Simulation summary

| Compound | Symmetry | Method | Result |
|---|---|---|---|
| ScRu2Bi | Fm-3m | r²SCAN | PDOS(EF) of scandium 3d orbitals per eV per atom of Sc 0.005; PDOS(EF) of ruthenium 4d orbitals per eV per atom of Ru 0.087; PDOS(EF) of bismuth 6s orbitals per eV per atom of Bi 0.002; PDOS(EF) of bismuth 6p orbitals per eV per atom of Bi 0.006 |
| Ti4AuC2S | P-6m2 | r²SCAN | PDOS(EF) of titanium 3d orbitals per eV per atom of Ti 0.90; PDOS(EF) of gold 5d orbitals per eV per atom of Au 0.12; PDOS(EF) of carbon 2p orbitals per eV per atom of C 0.083; PDOS(EF) of sulfur 3p orbitals per eV per atom of S 0.043 |
| Au2GaInLa | P4/nmm | r²SCAN | PDOS(EF) of gallium 4p orbitals per eV per atom of Ga 0.39 |
| Ir3La2P4Zn | P-4m2 | r²SCAN | PDOS(EF) of lanthanum 5d orbitals per eV per atom of La 0.34; PDOS(EF) of lanthanum 4f orbitals per eV per atom of La 0.086; PDOS(EF) of iridium 5d orbitals per eV per atom of Ir 0.36; PDOS(EF) of zinc 3d orbitals per eV per atom of Zn 0.012; PDOS(EF) of phosphorus 3p orbitals per eV per atom of P 0.21 |
| AgRb2Se8U3 | Cm | r²SCAN+rVV10 | PDOS(EF) of silver 4d orbitals per eV per atom of Ag 0.004; PDOS(EF) of uranium 6d orbitals per eV per atom of U 0.057; PDOS(EF) of uranium 5f orbitals per eV per atom of U 0.53; PDOS(EF) of selenium 4p orbitals per eV per atom of Se 0.025 |
| NdPtSb | P6_3mc | r²SCAN | PDOS(EF) of neodymium 5d orbitals per eV per atom of Nd 0.44; PDOS(EF) of platinum 5d orbitals per eV per atom of Pt 0.082; PDOS(EF) of antimony 5s orbitals per eV per atom of Sb 0.011; PDOS(EF) of antimony 5p orbitals per eV per atom of Sb 0.097 |
| CuPd2Sr6 | C2/m | r²SCAN+rVV10 | PDOS(EF) of strontium 4d orbitals per eV per atom of Sr 0.50; PDOS(EF) of palladium 4d orbitals per eV per atom of Pd 0.038; PDOS(EF) of copper 3d orbitals per eV per atom of Cu 0.022 |
| CaSnSr | P6_3/mmc | r²SCAN | PDOS(EF) of strontium 4d orbitals per eV per atom of Sr 0.13; PDOS(EF) of calcium 3d orbitals per eV per atom of Ca 0.045; PDOS(EF) of tin 5s orbitals per eV per atom of Sn 0.001; PDOS(EF) of tin 5p orbitals per eV per atom of Sn 0.043 |
| SrPtAuAl5 | Imm2 | r²SCAN | PDOS(EF) of strontium 4d orbitals per eV per atom of Sr 0.23; PDOS(EF) of platinum 5d orbitals per eV per atom of Pt 0.16; PDOS(EF) of gold 5d orbitals per eV per atom of Au 0.063; PDOS(EF) of aluminum 3p orbitals per eV per atom of Al 0.23 |
| Ga3Pu | P6_3/mmc | r²SCAN | PDOS(EF) of plutonium 6d orbitals per eV per atom of Pu 0.34; PDOS(EF) of plutonium 5f orbitals per eV per atom of Pu 1.65; PDOS(EF) of gallium 4s orbitals per eV per atom of Ga 0.032; PDOS(EF) of gallium 4p orbitals per eV per atom of Ga 0.19 |
| tetragonal Fe2B | I4/mcm | r²SCAN | PDOS(EF) of iron 3d orbitals per eV per atom of Fe 0.65; PDOS(EF) of boron 2p orbitals per eV per atom of B 0.11 |
| Pd3PtIn4 | R3 | r²SCAN | PDOS(EF) of palladium 4d orbitals per eV per atom of Pd 0.17; PDOS(EF) of platinum 5d orbitals per eV per atom of Pt 0.24; PDOS(EF) of indium 5s orbitals per eV per atom of In 0.086; PDOS(EF) of indium 5p orbitals per eV per atom of In 0.28 |
| AuMn5Ti6 | Immm | r²SCAN | PDOS(EF) of titanium 3d orbitals per eV per atom of Ti 0.80; PDOS(EF) of manganese 3d orbitals per eV per atom of Mn 0.80; PDOS(EF) of gold 5d orbitals per eV per atom of Au 0.12 |
| dhcp Pd | P63/mmc | r²SCAN | PDOS(EF) of palladium 4d orbitals per eV per atom of Pd 1.23 |
| Ir2NbPt | P4/mmm | r²SCAN | PDOS(EF) of niobium 4d orbitals per eV per atom of Nb 0.33; PDOS(EF) of iridium 5d orbitals per eV per atom of Ir 0.71; PDOS(EF) of platinum 5d orbitals per eV per atom of Pt 0.47 |
| As3Ca2PPd4 | P-4m2 | r²SCAN | PDOS(EF) of calcium 3d orbitals per eV per atom of Ca 0.26; PDOS(EF) of palladium 4d orbitals per eV per atom of Pd 0.33; PDOS(EF) of arsenic 4s orbitals per eV per atom of As 0.039; PDOS(EF) of arsenic 4p orbitals per eV per atom of As 0.50; PDOS(EF) of phosphorus 3p orbitals per eV per atom of P 0.30 |